- hexagonal Ba5Ta2O9Cl2 (space group P63/mmc, #194): r2SCAN with spin–orbit coupling valence-band spin splitting 0.00 meV, valence-band linear Rashba/Dresselhaus spin-splitting coefficient 0.00 eV Å, conduction-electron spin splitting 0.00 meV, linear spin-splitting coefficient of the conduction band 0.00 eV Å
- monoclinic C6H8AgN3O2 (space group P21, #4): r2SCAN with spin–orbit coupling valence-band spin splitting 0.00 meV, conduction-electron spin splitting 7 meV